DFT results

Crystal & Symmetry & System & Method & Transition level above valence band (+1/0) [eV] & Transition level below conduction band (+1/0) [eV] & Transition level above valence band (0/-1) [eV] & Transition level below conduction band (0/-1) [eV] \\
\hline
CoSbS₃ & Pnma & fluorine dopant on a sulfur site, 4c (0.28, 0.25, 0.21) & r²SCAN with HSE06 band edges & 0.60 & 0.45 & 0.62 & 0.43 \\